DFT results

Rh2CoAl (Fm-3m) by phonons alone in PBEsol, with the spins held in order, at 300 K → phonon-limited electrical resistivity at 300 K 6.85 uOhm cm, phonon-limited electron MFP at 300 K 43.0 nm
Rh2FeAl (Fm-3m) by phonons alone in PBEsol, with the spins held in order, at 300 K → phonon-limited electrical resistivity at 300 K 6.46 uOhm cm, phonon-limited electron MFP at 300 K 47.6 nm
MoMn2B4 (Immm) by phonons alone in PBEsol, with the spins held in order, at 300 K → phonon-limited electrical resistivity at 300 K 13.12 uOhm cm, phonon-limited electron MFP at 300 K 15.1 nm
Ir2FeGa (Fm-3m) by phonons alone in PBEsol, with the spins held in order, at 300 K → phonon-limited electrical resistivity at 300 K 7.21 uOhm cm, phonon-limited electron MFP at 300 K 46.8 nm